| Compound | Symmetry | Case | Method | Remark | Result |
|---|---|---|---|---|---|
| MgCd4ZnSe6 | Cm | neutral Cd vacancy (site 4 of 4), 36-atom cell, from the pure elements | r²SCAN | - | formation enthalpy 3.81 eV |
| GaAs, doped with 10^16.95 cm⁻³ Be, grown at 750 °C with anion share 0.6 | - | - | HSE (33% exact exchange) defect energies in mass action | an upper limit | log10 of the compensating charge density in cm⁻³ 12 |
| CoP<sub>2</sub>O<sub>4</sub> | P4<sub>2</sub>/mbc | - | PBE+U | - | largest on-site spin moment 2.730 μB |
| LaRuSb | P4/nmm | - | r²SCAN | - | formation enthalpy -0.79 eV/atom |